Simulation summary

Formula & Symmetry & System & Theory & Remark & Surface EA [eV] \\
\hline
AgH$_3$NBr & P2$_1$/m & (010) surface, thickness t = 14.8 Å & HISS & - & 2.14 \\
Zn$_3$Mn$_3$O$_8$ & C2/m & (11-1) surface, terminated by half a plane of Zn over Mn$_2$O$_4$, from the bulk band edges & HSE06 & - & 4.04 \\
LiCaGaN$_2$ & P2$_1$/c & (010) surface, thickness t = 10.3 Å & r2SCAN & - & 1.88 \\
NaBeP & P-6m2 & (11-20) surface, thickness t = 9.1 Å & LDA & - & 3.56 \\
potassium lutetium sulfide (KLuS$_2$) & R-3m & (0001) surface, terminated by half a plane of K over S, from the bulk band edges & r2SCAN & The ionisation energy lies outside the usual range, so it may be wrong & -0.93 \\
Zr$_3$SnO$_8$ & I-42m & (001) surface, terminated by 2 O over 2 Zr, from the bulk band edges & HSE06 & - & 3.35 \\
AgInSeS & Cc & (110) surface, terminated by Ag over Se, from the bulk band edges & r²SCAN+rVV10 & - & 5.11 \\
ScInO$_3$ & Pnma & (121) surface, terminated by O over 3 O, from the bulk band edges & r2SCAN & - & 3.16 \\